{"compound": "triclinic C₆H₇CdI₂NO", "space_group": "P1̄, #2", "method": "r2SCAN+rVV10", "electron effective mass [m_e]": 3.90}
{"compound": "triclinic Ag₂RuCl₆", "space_group": "P1̄, #2", "method": "r2SCAN+rVV10", "electron effective mass [m_e]": 2.20}
{"compound": "monoclinic CaWN₃", "space_group": "C2/m, #12", "method": "r2SCAN, without spin-orbit coupling, over all directions", "electron effective mass [m_e]": 1.17}
{"compound": "rhombohedral ScNbNi₂Sn₂", "space_group": "R3m, #160", "method": "HSE06 with spin-orbit coupling where it matters, over all directions", "electron effective mass [m_e]": 0.59}
{"compound": "orthorhombic thallous perchlorate", "space_group": "Pnma, #62", "method": "r²SCAN", "electron effective mass [m_e]": 0.73}
{"compound": "Ba9Te2SeC9", "space_group": "P-62m", "method": "GGA-PBEsol", "electron effective mass [m_e]": 1.27}
{"compound": "tetragonal RbBa₂AcF₈", "space_group": "I4̄m2, #119", "method": "r²SCAN", "electron effective mass [m_e]": 0.55}
{"compound": "Cs2RbAlAs2", "space_group": "Ibam", "method": "r2SCAN+rVV10", "electron effective mass [m_e]": 0.22}
{"compound": "orthorhombic BaSbO₂Cl", "space_group": "Cmcm, #63", "method": "r²SCAN", "electron effective mass [m_e]": 0.91}
{"compound": "monoclinic Li₂Nb₄O₁₁", "space_group": "C2/m, #12", "method": "r2SCAN+rVV10", "electron effective mass [m_e]": 1.50}
{"compound": "La2CoCrO6", "space_group": "R-3", "method": "r2SCAN+U", "electron effective mass [m_e]": 1.50}
{"compound": "monoclinic Na₂MnThSe₄", "space_group": "P2/m, #10", "method": "r2SCAN+rVV10", "electron effective mass [m_e]": 0.85}
{"compound": "monoclinic PbGe₃O₈", "space_group": "C2/m, #12", "system": "uniaxially strained by +0.8% along [010]", "method": "GGA-PBEsol", "remark": "doubtful: the gap is so narrow that the bands may be inverted", "electron effective mass [m_e]": 0.15}
{"compound": "cubic Sc₃Ga₅O₁₂", "space_group": "Ia3̄d, #230", "method": "r²SCAN", "electron effective mass [m_e]": 0.89}
{"compound": "trigonal NaMgUCl₆", "space_group": "P3̄1c, #163", "method": "r2SCAN+U", "electron effective mass [m_e]": 11.00}
{"compound": "tetragonal Cu₂NiO₄", "space_group": "I4₁/a, #88", "method": "r2SCAN+U", "electron effective mass [m_e]": 6.00}